Computed values

compound, symmetry, method, result
CaHfN2, P4/nmm, r2SCAN meta-GGA, unit cell volume (Z = 2) 125.3 Å³
LaHgHfP3, P21/m, MACE-MPA-0 (machine-learned potential), unit cell volume (12 atoms) 259.5 Å³; volume per atom 21.62 Å³